Calculated properties

According to r2SCAN with HSE06 band edges, Al incorporated on the Zn sublattice in Zn$_3$BeSe$_4$ [P-43m] (in the growth that favours it most) (remark: further charges may be stable) has a formation energy with Fermi level at valence band top (charge +1) of -1.55 eV, a formation energy with Fermi level at valence band top (charge -1) of 4.36 eV and a formation energy with Fermi level at valence band top (charge -2) of 8.09 eV.
At the r2SCAN with HSE06 band edges level, Hf incorporated on the Y sublattice in yttrium borohydride [Fm-3c] shows a zero phonon line (hole capture at charge 0) of 4.69 eV, a relaxation energy (hole capture at charge 0) of 0.54 eV, a mean phonon energy (hole capture at charge 0) of 125 meV, a lower bound on the Huang Rhys factor (hole capture at charge 0) of 4.3, a classical barrier to nonradiative capture (hole capture at charge 0) of 8.00 eV and an emission peak if radiative (hole capture at charge 0) of 4.15 eV.
At the r2SCAN level, Ca3AgGe3 [C2/m] shows a nearest neighbours (Ge–Ge) of 2.48 Å, a nearest neighbours (Ag–Ge) of 2.64 Å, a nearest neighbours (Ca–Ge) of 3.10 Å and a nearest neighbours (Ca–Ag) of 3.14 Å.
According to r2SCAN, Ti$_3$Ta$_3$Sn$_2$ [Pmm2] has a nearest neighbours (Ti–Ta) of 2.60 Å, a nearest neighbours (Ti–Ti) of 2.61 Å, a nearest neighbours (Ta–Ta) of 2.62 Å and a nearest neighbours (Ti–Sn) of 2.92 Å.
According to r2SCAN+rVV10, VW$_2$Se$_4$S$_2$ [P3m1] has a density of 7.27 g/cm³.
According to r2SCAN, amorphous Ca$_{70}$Mg$_5$P$_5$Zr$_{20}$ (remark: a learned potential made the glass; the alloy has partly unmixed) has a density of 2.24 g/cm³.
According to SCAN+rVV10, Sr$_6$TeS$_4$Se [C2/m] (at 1 GPa) has a hole mass (harmonic mean over directions) of 0.532 m_e.
According to r2SCAN, Sr$_2$Cu$_4$GeAs$_3$ [P-4m2] has an interband ε2 (0.5 eV) of 80, an interband ε2 (0.75 eV) of 32, an interband ε2 (1 eV) of 23, an interband ε2 (1.25 eV) of 14, an interband ε2 (1.5 eV) of 7.1 and an interband ε2 (2 eV) of 4.9.
At the r2SCAN level, LiCaN [P21/c] shows a net moment of 0.00 μB/atom.
According to MACE-MPA-0 (machine-learned potential), K$_2$NaP [F-43m] has a lowest optical phonon at the zone centre (negative if imaginary) of 99.22 cm⁻¹.
At the HSE06 level, the tetragonal CuGaTe$_2$(110)/chalcopyrite CuAlTe$_2$(110) heterointerface, coincidence cell 3 (remark: this method missed its lab check) shows a valence offset (film less substrate) of 0.26 eV and a conduction offset (film less substrate) of -0.65 eV.
At the HSE06 level, Au4In3Sn3Sb2 [R3m] shows a volume of 25.1 Å³/atom.
At the AMSET (on r2SCAN's bands) level, MgSnN2 [P-4m2] (wavelength: 470, thickness: 500, diameter: 20, bias: 1.2, gap: HSE06, bands: semilocal) shows a mobility of electrons in the photodiode of 1345.4 cm²/(V s) and a mobility of holes in the photodiode of 27.9 cm²/(V s).
At the r2SCAN level, PtCuAl$_3$ [P2$_1$/m] shows an elastic constant (C46) of 4.9 GPa.
According to PET-OMAD-S (machine-learned potential), KNaZnCdSbAs [P3m1] has a bulk modulus of 29 GPa.
According to r2SCAN, YPd$_2$Ga [P6$_3$/mmc] has a width of hyperbolic range of 0.00 eV and a mean interband ε2 from 800 to 2500 nm of 27.